[GGA-PBEsol] monoclinic ordered Cd₀.₁₂₅Hg₀.₈₇₅Te (space group C2/m): shortest Hg–neighbor distance in the first coordination shell = 2.999 angstrom, longest Hg–X distance (X = first-shell neighbor) = 3.042 angstrom